First-principles data

| compound | symmetry | system | theory | E_g (DMFT, paramagnetic) [eV] | DMFT long-time local moment along one axis in the paramagnetic state, maximum over sites [μ_B] | max. local √⟨m_z²⟩ (DMFT) [μ_B] |
|---|---|---|---|---|---|---|
| Mn2ThO6 | P-31m, No. 162 | double counting: following, kelvin: 600 | PBEsol+DMFT at 600 K, paramagnetic | 2.5 | 2.9 | 3.13 |
| FeCl2 | C2/m, No. 12 | double counting: following, kelvin: 600 | PBEsol+DMFT at 600 K, paramagnetic | 3.5 | 3.9 | 3.89 |